{"formula": "monoclinic MgZn₁₁Al", "sg": "C2/m, monoclinic", "xc": "r²SCAN", "color coordinate L*": 92, "a* (CIELAB colour)": 0.00, "b* (CIELAB color)": 0.00, "CIELAB chroma C*": 0.00}
{"formula": "hexagonal YNi₃Be₂", "sg": "P6/mmm, hexagonal", "xc": "r²SCAN", "color coordinate L*": 84, "a* (CIELAB colour)": 1, "b* (CIELAB color)": 18, "CIELAB chroma C*": 18}
{"formula": "monoclinic Pd₅Si", "sg": "C2/m, monoclinic", "xc": "r²SCAN", "color coordinate L*": 80, "a* (CIELAB colour)": 1, "b* (CIELAB color)": 5, "CIELAB chroma C*": 5}
{"formula": "hexagonal SrNi₂Ir₃", "sg": "P6/mmm, hexagonal", "xc": "r²SCAN", "color coordinate L*": 85, "a* (CIELAB colour)": 0.00, "b* (CIELAB color)": -3, "CIELAB chroma C*": 4}
{"formula": "Sr4Cu3Zn", "sg": "Pmm2", "xc": "r²SCAN", "color coordinate L*": 85, "a* (CIELAB colour)": -4, "b* (CIELAB color)": 12, "CIELAB chroma C*": 12}
{"formula": "tetragonal FeNi₄", "sg": "I4/m, tetragonal", "xc": "r²SCAN", "color coordinate L*": 85, "a* (CIELAB colour)": -1, "b* (CIELAB color)": -1, "CIELAB chroma C*": 1}
{"formula": "Ca3InN", "sg": "Pm-3m", "xc": "r²SCAN", "color coordinate L*": 58, "a* (CIELAB colour)": 8, "b* (CIELAB color)": 18, "CIELAB chroma C*": 20}
{"formula": "orthorhombic HfNiAl₃", "sg": "Pnma, orthorhombic", "xc": "r²SCAN", "color coordinate L*": 77, "a* (CIELAB colour)": 2, "b* (CIELAB color)": -1, "CIELAB chroma C*": 2}